First-principles data

Task: estimate the PET-OMat-S (machine-learned potential) result for lapieite (CuNiSbS3).
Answer: unit cell volume 454.4 Å³, number of atoms in the cell 24 and volume per atom 18.93 Å³

Q: What does r²SCAN give for lutetium nickel oxide (LuNi7O12) (Im-3, No. 204)?
A: The unit cell volume (40 atoms) is 362.8 Å³.

Task: estimate the HSE12s result for the Mo-Ir compound MoIr (P4/mmm, No. 123).
Answer: unit cell volume 28.81 Å³, number of formula units Z 1 and volume per atom 14.40 Å³

Task: estimate the r²SCAN result for manganese palladium telluride (MnPd3Te4) (P-3m1, No. 164).
Answer: unit cell volume 177.6 Å³ and number of formula units Z 1

Task: estimate the GGA-PBE result for Ni3HgC (Pm-3m).
Answer: unit cell volume 58.40 Å³ and number of formula units Z 1

Task: estimate the r²SCAN result for CuGa (Pnma).
Answer: unit cell volume 112.2 Å³ and number of atoms in the cell 8

Task: estimate the r²SCAN result for the Zr-Pt compound ZrPt3 (I4/mmm, No. 139).
Answer: unit cell volume (Z = 2) 131.3 Å³ and volume per atom 16.41 Å³

Task: estimate the GGA-PBEsol result for the W-Nb compound W2Nb (Cmcm, No. 63).
Answer: unit cell volume (12 atoms) 194.5 Å³

Task: estimate the PET-OMat-S (machine-learned potential) result for cesium sodium gallium bromide (Cs2NaGaBr6) (Fm-3m, No. 225).
Answer: unit cell volume (40 atoms) 1386 Å³ and volume per atom 34.64 Å³

Task: estimate the PET-OMAD-S (machine-learned potential) result for MgTe (Fm-3m).
Answer: unit cell volume 205.8 Å³ and number of formula units Z 4

Task: estimate the r²SCAN+rVV10 result for F2 O2 U1 (R-3m, No. 166).
Answer: unit cell volume (hexagonal axes) 229.9 Å³, number of atoms in the cell 15 and volume per atom 15.33 Å³

Task: estimate the r²SCAN result for WTaSi4C6 (P3m1).
Answer: unit cell volume 137.1 Å³ and number of atoms in the cell 12

Q: What does GGA-PBEsol give for Al1 As3 In3 N1 (P3m1, No. 156)?
A: The unit cell volume (Z = 1) is 186.7 Å³.

Q: What does HSE give for Ag2 Cu1 Sb1 Se4 (I-42m, No. 121)?
A: The unit cell volume is 418.4 Å³, the number of atoms in the cell is 16 and the volume per atom is 26.15 Å³.

Q: What does vdW-DF3-opt1 give for S3 Se1 Zr2 (Pm, No. 6)?
A: The unit cell volume is 136.8 Å³, the number of atoms in the cell is 6 and the volume per atom is 22.81 Å³.

Task: estimate the BEEF-vdW result for CoNiAl (I4mm).
Answer: unit cell volume (Z = 2) 70.54 Å³ and volume per atom 11.76 Å³

Task: estimate the GGA-PBEsol result for GeSiO4 (F-43m) (remark: doubtful).
Answer: unit cell volume 463.9 Å³ and number of atoms in the cell 24

Task: estimate the rev-vdW-DF2 result for calcium chloride (CaCl2) (R-3m, No. 166).
Answer: unit cell volume (hexagonal axes) 245.3 Å³ and number of formula units Z 3

Q: What does r²SCAN give for C3 N1 Th4 (Pm-3m, No. 221)?
A: The unit cell volume (8 atoms) is 151.0 Å³.

Task: estimate the r²SCAN result for Mg1 O14 Rb3 Rh3 Sn3 (P1, No. 1).
Answer: unit cell volume 394.3 Å³, number of atoms in the cell 24 and volume per atom 16.43 Å³

Task: estimate the r²SCAN result for NaLaO2 (I41/amd).
Answer: unit cell volume (16 atoms) 263.0 Å³

Task: estimate the r²SCAN result for calcium platinum germanide (Ca3Pt4Ge13) (Pm-3n, No. 223).
Answer: unit cell volume 750.4 Å³ and number of atoms in the cell 40

Task: estimate the SevenNet-0 (machine-learned potential) result for Al2 As2 In1 N1 (I-4m2, No. 119).
Answer: unit cell volume 232.8 Å³ and number of atoms in the cell 12

Task: estimate the SevenNet-0 (machine-learned potential) result for thorium molybdenum boride (ThMoB4) (Cmmm, No. 65).
Answer: unit cell volume (Z = 4) 274.3 Å³

Q: What does HSE give for the Co-Ni compound CoNi (Pnma, No. 62) (remark: doubtful: the cell isn't fully relaxed)?
A: The unit cell volume is 94.30 Å³ and the number of formula units Z is 4.

Q: What does PET-OMat-S (machine-learned potential) give for Li4AsP3Se8 (Cm)?
A: The unit cell volume (Z = 2) is 699.8 Å³.

Q: What does EAM (force field) give for the Ag-Cu-Al compound Ag3Cu3Al2 (R-3m, No. 166)?
A: The unit cell volume (hexagonal axes, Z = 3) is 368.2 Å³ and the volume per atom is 15.34 Å³.

Task: estimate the r²SCAN+U result for lithium manganese protactinium oxide (Li8Mn2Pa2O11) (P1, No. 1).
Answer: unit cell volume 252.1 Å³ and number of formula units Z 1

Task: estimate the r²SCAN-L result for hafnium titanium carbide (Hf2TiC2) (R-3m, No. 166).
Answer: unit cell volume (hexagonal axes) 208.3 Å³ and number of atoms in the cell 15

Q: What does DFT-LDA give for body-centered cubic Li?
A: The unit cell volume is 38.32 Å³ and the number of atoms in the cell is 2.

Task: estimate the PBE+D4 result for alpha-LiAlO2 (R-3m).
Answer: unit cell volume (hexagonal axes) 96.49 Å³, number of formula units Z 3 and volume per atom 8.041 Å³

Task: estimate the HSE result for scandium aluminum tantalum oxide (ScAlTa2O8) (Cmmm, No. 65).
Answer: unit cell volume 265.2 Å³ and number of formula units Z 2